Simulation summary

Experiment gives Al2O3 (phase not stated) a cohesive energy of 3076 kJ/mol, or 6.3761 eV per atom (298.15 K, enthalpy of atomisation at 298 K) and a density of 3.98 g/cm³ (single crystal, whisker). DFT-r2SCAN predicts that orthorhombic aluminium oxide in Pbca has an energy above the convex hull of 52 meV/atom, a cohesion energy of 6.40 eV per atom and a density of 4.03 g/cm³.
r²SCAN+U gives Ca2NiMnO6 in P312 an energy above the convex hull of 23 meV/atom and a density of 3.87 g/cm³.
r²SCAN+rVV10 predicts that triclinic C26H42N4 in P-1 has an energy above the convex hull of 138 meV/atom, a cohesion energy of 4.49 eV per atom and a density of 1.23 g/cm³.
DFT-r2SCAN gives cubic zinc fluorozirconate an energy above the convex hull of 19 meV/atom, a cohesion energy of 5.04 eV per atom and a density of 3.44 g/cm³.
DFT-r2SCAN predicts that monoclinic Mo3K2As4O20 in C2/c has an energy above the convex hull of 7 meV/atom, a cohesion energy of 4.74 eV per atom and a density of 3.77 g/cm³.
DFT-r2SCAN gives triclinic KRb6Cs2F in P1 an energy above the convex hull of 61 meV/atom, a cohesion energy of 1.29 eV per atom and a density of 1.69 g/cm³.
DFT-r2SCAN predicts that Pu(BH4)3 in Fm-3c has an energy above the convex hull of 0.0 meV/atom, a cohesion energy of 3.40 eV per atom, a density of 2.66 g/cm³ and a DFT+SOC formation energy of -0.283 eV per atom.
DFT-r2SCAN predicts that tetragonal MgRbHF2 in P4/mmm has an energy above the convex hull of 20 meV/atom, a cohesion energy of 3.76 eV per atom and a density of 3.66 g/cm³.